When Cs2PtH4 in I4/mmm is calculated with HSE06+BSE, the energy of the lowest bright exciton is 2.371 eV.
When HfPtSSe3 in Cm is calculated with HSE06+BSE, the energy of the lowest bright exciton is 1.599 eV.